Computed values

According to r2SCAN meta-GGA, YNi3Ga2 (space group P6/mmm) has a net magnetic moment of 0.00 μB/formula unit.

At the r2SCAN+rVV10 level, monoclinic iodosyl sulfate (space group C2/c) shows a magnetic moment of 0.00 μB per formula unit.

At the r2SCAN meta-GGA level, V2FeO3F3 (space group P21) (remark: another spin order may be lower) shows a magnetic moment of 7.40 μB/formula unit.

According to r2SCAN meta-GGA, ZnSiSbP (space group I212121) has a magnetic moment of 0.00 μB per formula unit.

According to r2SCAN meta-GGA, rhombohedral lanthanum copper oxide (LaCu3O6) (space group R-3) has a total spin moment of 0.00 μB per formula unit.

At the r2SCAN+rVV10 level, Cs2Hf3Se6 (space group C2/m) shows a magnetic moment of 0.00 μB/formula unit.

At the r2SCAN+D3(BJ) level, monoclinic V4Se5S3 (space group Cm) (remark: another spin order may be lower) shows a magnetic moment per formula unit of 4.18 μB.

At the DFT (PBE) level, AgRh (space group P4/mmm) (remark: another spin order may be lower) shows a total spin moment per formula unit of 0.70 μB.